Simulation summary

[LAK] YMgAl (P6̄2m, hexagonal): V/N = 24 Å^3/atom
[AM05] HfIrCu (Cmcm), -1.6% biaxial strain in the (010) plane: DOS within ~0.2 eV of EF = 0.541 states/eV per atom, strain energy = 7.991 meV/atom, mean in-plane stress (negative in compression) = -5.045 GPa
[r²SCAN] Y₂MgSnO₆ (R3, rhombohedral): average Bader volume per Y atom = 12.8 Å3, average Bader volume per Mg atom = 4.7 Å3, average Bader volume per Sn atom = 9.9 Å3, average Bader volume per O atom = 14.2 Å3
[r²SCAN] TiAu2 (I4/mmm): net magnetic moment μ = 0.2 Bohr magnetons per atom
[r²SCAN] Mg2ZnO3 (P-3m1): theoretical direct gap Eg^dir = 3.98 eV
[r²SCAN] Sc₂Mg₂IrIn₆ (P4/mmm, tetragonal): theoretical band gap = 0.0 eV
[r²SCAN+rVV10] CaBiSbO₆ (P312, trigonal): mass density = 6.20 g/cc, signed distance to the hull of all other phases (positive above) = 50 meV/atom, cohesion energy = 4.53 eV/atom
[r²SCAN] Ca2NiNbO6 (P21/m): ΔEf = -2.7 eV/atom
[r²SCAN shifted to the HSE06 gap] Cs₂BiWO₄(PO₄) (Ibca, orthorhombic): RI at 589 nm (along a) = 1.83, refractive index for 589 nm light polarised parallel to the b-axis = 1.86, refractive index nc at 589 nm = 1.82
[r²SCAN] (111̄) Pb₃(PO₄)₂ surface (C2/c, monoclinic), O-terminated, with PbO₃ beneath: displacement of surface oxygen atoms away from the middle of the slab = -0.18 angstrom
[PBEsol] RuCuAl₂ (Fm3̄m, cubic): DOS within ~0.2 eV of EF = 0.399 states/eV per atom, Fermi velocity averaged over the Fermi surface = 6.894 10⁵ m/s, arithmetic mean of the Voigt and Reuss shear moduli = 56.02 GPa, Young's modulus (Voigt–Reuss–Hill average) = 152.0 GPa, elastic stiffness coefficient c11 = 201.1 GPa, elastic stiffness coefficient c12 = 163.9 GPa
[r²SCAN] CsK₂Cu₂F₇ (I4/mmm, tetragonal): net magnetic moment μ = 0.0 Bohr magnetons per atom
[r²SCAN] Y₄GaCTe (Cmcm, orthorhombic): real dielectric function ε1(633 nm) = 0.69, ε2 at 633 nm = 15
[r²SCAN] ScMg₃Ni₄ (P4/mmm, tetragonal): V/N = 14 Å^3/atom
[r²SCAN+U] MoSb₄O₁₂ (I4/mmm, tetragonal): shear modulus of elasticity = 117 GPa, Young's modulus = 286 GPa, lateral contraction ratio ν = 0.22, mass density = 6.02 g/cc, inverse volume compressibility = 169 GPa, universal anisotropy index A^U = 0.64
[r²SCANh] RbCuZrTe₃ (Cmcm, orthorhombic): theoretical direct gap Eg^dir = 0.36 eV, mass density = 5.53 g/cc, signed distance to the hull of all other phases (positive above) = -25 meV/atom
[DD-RSH-CAM] Rb₂CuTaSe₄ (Fddd, orthorhombic), vacancy on the Ta sublattice (remark: further charges may be stable): (1+/2+) CTL above the VBM = 0.45 eV, (1+/2+) CTL below the CBM = 3.38 eV, (0/1+) CTL above the VBM = 1.83 eV, donor ionization energy (0/1+) = 2.00 eV, acceptor ionization energy (1−/0) = 2.03 eV, (1−/0) CTL below the CBM = 1.80 eV
[r²SCAN] Mn₃Ni₅Sn₄ (P3̄m1, trigonal): bulk modulus K = 122 GPa
[r²SCAN+SOC] ErVO₄ (I4₁/amd, tetragonal), p-type transport: peak relaxation-time-normalized power factor at 300 K = 14 ×10¹⁰ W/(m K² s), peak relaxation-time-normalized power factor at 600 K = 37 ×10¹⁰ W/(m K² s), peak relaxation-time-normalized power factor at 900 K = 52 ×10¹⁰ W/(m K² s)
[HISS] La3Cu (Imm2), (100) surface, 3.6 Å film: theoretical band gap = 0.0 eV
[r²SCAN] Cu₃Nb₂O₈ (P1̄, triclinic): stabilisation of the most favourable collinear or non-collinear magnetic structure with respect to FM = 12 meV per magnetic atom
[r²SCAN] Y₅Ir₄Ag (P4/mmm, tetragonal): dip position in the reflection spectrum = 400 nm, dip reflectance = 32 %
[r²SCAN+rVV10] interface between In(101) and MgSiN₂(010): equilibrium interface separation deq = 2.24 angstrom
[r²SCAN] V5Mo4 (I4/mmm): 3d-projected local density of states at the Fermi level per eV per vanadium atom = 0.96, 4d-projected local density of states at the Fermi level per eV per molybdenum atom = 0.49
[r²SCAN] NaAtF₆ (R3̄, rhombohedral): net magnetic moment μ = 0.0 Bohr magnetons per atom
[r²SCAN] CrRh₈Pt₂ (C2/m, monoclinic): DOS at EF = 1.09 per eV per atom
[r²SCAN+rVV10] C₇H₈O₂S (P2₁/c, monoclinic), neutral vacancy on the C sublattice, 4e site (0.44, 0.54, 0.78), under C-rich conditions: total moment difference (final − initial) = 0.0 μ_B
[r²SCAN+rVV10] Cs₂Ga₂As₂O (C2/m, monoclinic): ΔEf = -1.0 eV/atom
[r²SCAN+U and HSE06] GeWF₆ (R3̄, rhombohedral) (remark: has imaginary modes): ε(0) = 34
[r²SCAN] Hf₃Cu₂In₃ (P6̄2m, hexagonal): interband ε2 at 3 eV = 13, interband ε2 at 5 eV = 12
[r²SCAN+U shifted to the HSE06 gap] CoTcO₅ (C2/c, monoclinic): refractive index at 589 nm nearly parallel to a* = 2.18, refractive index for 589 nm light polarised parallel to the b-axis = 2.31, n (λ = 589 nm, E at 3° to c) = 2.86
[r²SCAN] LaMoN₃ (P2₁/m, monoclinic): VB1–VB2 splitting = 0.29 eV